DFT results

| Crystal | Space group | Theory | Result |
|---|---|---|---|
| Mg10FeO11 | #2 | r2SCAN+U and HSE06 | frequency of the most intense IR-active phonon 405 1/cm; integrated molar absorption coefficient of the strongest IR band 2843 km/mol; summed IR intensity ΣI_IR 13212 km/mol; highest polar LO phonon frequency 716 1/cm |
| KScSe2 | #194 | DFT-HSE06 | calculated min. direct gap 3.15 eV; calculated energy gap including spin-orbit interaction 2.20 eV; ρ 3.84 g/cc; ΔE vs. competing phases -117 meV atom⁻¹ |
| Ba6IrAg2 | #14 | DFT-r2SCAN | first-neighbor distance r(Ba–Ir) 2.99 Å; first-neighbor distance r(Ba–Ag) 3.42 Å |
| half-Heusler ScRhTe | - | DFT-r2SCAN | calculated min. direct gap 0.84 eV; calculated energy gap including spin-orbit interaction 0.77 eV |
| SnVO4 | #109 | r2SCAN+U | V-site μ_spin magnitude (incl. SOC) 0.84 μ_B |
| Zr3Al3C5 | #194 | DFT-r2SCAN | ε″ (interband, 3 eV) 7.9; ε″ (interband, 5 eV) 8.7 |
| MnCrVS4 | #8 | DFT-r2SCAN | average frequency weighted by the Mn partial VDOS 178 1/cm; average frequency weighted by the Cr partial VDOS 219 1/cm; average frequency weighted by the V partial VDOS 198 1/cm; average frequency weighted by the S partial VDOS 260 1/cm |
| Zr2MnFe | #123 | DFT-r2SCAN | electric field gradient V_zz at Zr -2.73 ×10²¹ V/m²; Zr-site field-gradient asymmetry parameter 0.25; magnitude of the Zr quadrupole coupling constant 11.6 MHz; highest Zr NQR frequency 3.45 MHz; electric field gradient V_zz at Mn -0.09 ×10²¹ V/m²; Mn-site field-gradient asymmetry parameter 0.00 |